Simulation summary

alpha-titanium (space group P6_3/mmc), (0001) biaxial strain, ε = -1.6%; AM05; resistivity times mean free path, ρλ (in the basal plane) 13.06 10⁻¹⁶ Ω m²; resistivity times mean free path, ρλ (along c) 9.421 10⁻¹⁶ Ω m²; energy relative to the unstrained cell 5.612 meV/atom; mean in-plane stress, positive in tension -3.345 GPa
PtCu3 (space group Pm-3m), +0.75% biaxial strain in the (111) plane; r²SCAN; resistivity times mean free path, ρλ (in the basal plane) 9.309 10⁻¹⁶ Ω m²; resistivity times mean free path, ρλ (along c) 8.088 10⁻¹⁶ Ω m²; energy relative to the unstrained cell 1.304 meV/atom; mean in-plane stress, positive in tension 2.228 GPa